We ran DFT-PBE on tetragonal Sc2BSi2 [I4/mmm, tetragonal] and found that its volume of the conventional unit cell is 183.3 Å³, its number of formula units Z is 2 and its volume per atom is 18.33 Å³.
When orthorhombic IrGaS [Pmn2_1, orthorhombic] is calculated with AM05, the volume of the conventional unit cell (Z = 2) is 95.33 Å³ and the volume per atom is 15.89 Å³.
When Cu2CdPbO4 [P4mm] is calculated with rev-vdW-DF2, the volume of the conventional unit cell is 117.2 Å³ and the number of formula units Z is 1.
We ran DFT-r2SCAN on tetragonal HfCuSiAs [P4/nmm, tetragonal] and found that its volume of the conventional unit cell (Z = 2) is 126.9 Å³.
When triclinic SrGeO3 [P-1, triclinic] is calculated with DFT-r2SCAN, the volume of the conventional unit cell is 453.6 Å³, the number of formula units Z is 6 and the volume per atom is 15.12 Å³.
We ran DFT-r2SCAN on monoclinic ZrTaTi2Si4 [Pm, monoclinic] and found that its volume of the conventional unit cell is 124.6 Å³ and its number of atoms in the cell is 8.
When trigonal Hf2Sn3S6Se4 [P3m1, trigonal] is calculated with PET-MAD-S 1.6+D3(BJ) (machine-learned potential), the volume of the conventional unit cell (15 atoms) is 358.2 Å³.
When cubic YZrLi2 [Fm-3m, cubic] is calculated with WC, the volume of the conventional unit cell is 342.6 Å³ and the number of atoms in the cell is 16.